Within r²SCAN, B₂FeSc in Pnma is found to have a states at the Fermi level of 0.18 per eV per atom.